Simulation summary

- Zr2MoZn in P4/mmm: r2SCAN meta-GGA interband ε_2 at 0.5 eV 71, interband ε_2 at 0.75 eV 44, interband ε_2 at 1 eV 30, interband ε_2 at 1.25 eV 23, interband ε_2 at 1.5 eV 18, interband ε_2 at 2 eV 18